Computed values

crystal; space group; method; result
BaCaAg2Bi2; P-3m1; HSE06+D3; total magnetic moment 0.00 μB per formula unit
IrCaNaH₆; F-43m; r²SCAN; net magnetic moment 0.00 μB per formula unit